Calculated properties

r2SCAN meta-GGA gives AlZr12Sn2RuO32 (Fmm2) a density of 6.11 g/cm³, an energy above competing phases of 60 meV/atom and a cohesive energy of 6.89 eV/atom.
r2SCAN0 predicts that CaGa2O4 (Pna21) has a static dielectric constant of 10.7. Measurements on CaGa2O4 (phase not stated) find a static permittivity of 10.6 (ceramic, at microwave frequency, sintered at 1275 C).
r2SCAN meta-GGA predicts that Ca2AuSn3 (Fmmm) has a plasma frequency of 2.46 eV, a rms Fermi velocity of 4.51 ×10⁵ m/s, a resistivity times mean free path of 39.0 ×10⁻¹⁶ Ω m², a lowest plasma frequency of 1.85 eV, a highest plasma frequency of 2.79 eV and a resistivity times mean free path along best axis of 30.8 ×10⁻¹⁶ Ω m².
r2SCAN, without spin-orbit coupling, over all directions predicts that pyrochlore Y2Ge2O7 (Fd-3m) has a mean electron effective mass of 0.35 m_e.